Simulation summary

Ir2RhPt (space group P4mm) by DFT-PBEsol => near-Fermi-level density of states (DOS, window half-width ≈ 0.2 eV) 1.051 states/eV per atom, average Fermi velocity 4.951 10⁵ m/s, shear modulus (VRH average) 179.3 GPa, aggregate Young's modulus Y (VRH) 456.3 GPa, elastic stiffness c11 618.5 GPa, elastic stiffness c12 159.5 GPa
Cs2MnCl4 (cesium tetrachloromanganate(II)) (space group I4/mmm, #139) by DFT-PBE => calculated density 3.34 g/cm^3, energy above the convex hull of competing phases 21 meV per atom, crystal binding energy relative to isolated atoms 3.26 eV atom⁻¹
Pd (palladium), pressurized to 2 GPa by DFT-PBE => near-Fermi-level density of states (DOS, window half-width ≈ 0.2 eV) 2.077 states/eV per atom, average Fermi velocity 2.975 10⁵ m/s
GaSnO(BO3) (space group Pmn21, #31) by r2SCAN+rVV10 => V/N 12.6 Å³/atom
RuVN2 (space group P-6m2, #187) by DFT-PBEsol (remark: without LO-TO splitting) => highest phonon wavenumber at q = 0 (without LO–TO splitting) 626 cm^-1
Fe2IrH (space group P-3m1, #164) by r2SCAN with spin-orbit coupling, self-consistent => self-consistent r2SCAN magnetocrystalline anisotropy constant K 8.15 MJ/m³, magnetocrystalline anisotropy energy (MAE) per magnetic atom from self-consistent r²SCAN calculations 1.031 meV
Sr2(CO3)(SO3) (space group Pm) by DFT-r2SCAN => calculated density 3.83 g/cm^3, crystal binding energy relative to isolated atoms 5.51 eV atom⁻¹
K2O2 (space group Immm) by r2SCAN+rVV10 => formation energy per atom -1.23 eV atom⁻¹ [experiment: K2O2 (Cmce): formation enthalpy -493.7 kJ/mol (single crystal, 298 K)]
Zr4Al2CN (space group P-3m1, #164) by DFT-PBEsol => elastic stiffness c33 234.8 GPa, elastic stiffness c44 106.5 GPa, Poisson's ratio νH in the Hill approximation 0.220, polycrystalline P-wave velocity 6.915 km s⁻¹, transverse elastic wave velocity in the polycrystal 4.141 km s⁻¹, ΘD (elastic) 535.5 K
WMoTe4 (space group Pmma), compare: mixture by RPBE against the same mixture => RPBE reaction energy for formation from the competing phases 13 meV per atom
VNbCO (space group P3m1) by DFT-PBEsol => elastic stiffness c13 142.6 GPa, elastic stiffness c33 550.1 GPa, elastic stiffness c44 86.94 GPa, free-carrier plasma energy averaged over all directions 3.509 eV, free-carrier plasma energy in the ab plane 3.840 eV, intraband plasma frequency ωp (E ∥ c) 2.729 eV
YNbN2 (space group P63/mmc) by r2SCAN+rVV10 => formation energy per atom -1.73 eV atom⁻¹
Ca2Pb (dicalcium plumbide) (space group Fm-3m, #225) by PET-OMAD-S (machine-learned potential) => polycrystalline P-wave velocity 3.164 km s⁻¹, transverse elastic wave velocity in the polycrystal 1.739 km s⁻¹, ΘD (elastic) 175.6 K
Tl2HgI4 (space group I-42m, #121) by DFT-r2SCAN => calculated density 6.48 g/cm^3, energy above the convex hull of competing phases 8 meV per atom, crystal binding energy relative to isolated atoms 1.97 eV atom⁻¹
CaPb2PdO6 (space group Cmmm) by DFT-r2SCAN => calculated density 7.83 g/cm^3, energy above the convex hull of competing phases -14 meV per atom, crystal binding energy relative to isolated atoms 4.31 eV atom⁻¹, density of states at the Fermi level 0.07 per eV per atom
PbCuPF (space group P4/mmm, #123) by PET-MAD-S 1.6 (machine-learned potential) => V/N 19.1 Å³/atom